First-principles data

CuRh<sub>3</sub> (P4/mmm, tetragonal) was studied in r2SCAN meta-GGA, where its volume of the unit cell equals 52.95 Å³ and its number of formula units Z equals 1.

S<sub>5</sub>SeSn<sub>2</sub>Zr (P3m1, trigonal) was studied in PBE+D3(BJ), where its unit cell volume (9 atoms) equals 205.3 Å³ and its volume per atom equals 22.81 Å³.